DFT results

We ran r²SCAN on intermetallic Mg4PdZn (space group I422, tetragonal) and found that its enthalpy of formation is -0.3 eV atom⁻¹.

When Zr4N4AtI3 (space group P-1, triclinic) is calculated with r²SCAN+D3(BJ), the D_calc is 5.700 g/cm3, the average nearest-neighbour interatomic distance is 2.425 Å, the a is 7.516 Å, the lattice constant b is 8.208 Å and the c-axis length is 10.40 Å.

When the lanthanum palladium chloride La7PdCl12 (space group P-1, triclinic) is calculated with HSE06, the highest La on-site moment magnitude within atom-centered spheres is 0.53 μ_B.

When Cd5MgS5Se (space group P3m1, trigonal) is calculated with r²SCAN, the lowest zone-center optical phonon frequency (negative if imaginary) is 26.04 cm-1, the directionally averaged lattice thermal conductivity κL at 300 K is 9.517 W/(m·K), the phonon thermal conductivity κph in the plane normal to c at 300 K is 10.73 W/(m·K) and the average lattice thermal conductivity of the isotopically pure crystal at 300 K is 9.882 W/(m·K).

We ran r²SCAN on the hafnium zirconium phosphide Hf3Zr2P2 (space group C2/m, monoclinic) and found that its enthalpy of formation is -0.9 eV atom⁻¹.

When Fr3ICl2 (space group P-3m1, trigonal) is calculated with r²SCAN+rVV10 shifted to the HSE06 gap, the direct optical absorption onset E_onset at 1 μm⁻¹ is 4.64 eV, the calculated E_onset − Eg is 0.10 eV, the direct optical absorption onset E_onset at 10 μm⁻¹ is 5.71 eV, the α at 589 nm (direct transitions only) is 0.00 per μm and the theoretical maximum power conversion efficiency of a 0.5 μm thick solar cell from direct absorption is 0.0 %.

We ran r²SCAN, harmonic on intermetallic NiRu3Al4 (space group Pmmm, orthorhombic) and found that its r²SCAN maximum phonon frequency ω_max is 415 cm-1, its lowest cell-doubling phonon frequency (r2SCAN, negative if imaginary) is 70 cm-1, its upper-to-lower edge frequency ratio of the lowest phonon band gap (r2SCAN, 1 if no gap) is 1.05 and its harmonic vibrational heat capacity per unit volume at 298 K calculated with r2SCAN is 2.821 MJ/(m³·K).

When La6GeS4 (space group Cmcm, orthorhombic) is calculated with HSE06, the calculated bandgap is 0.0 eV.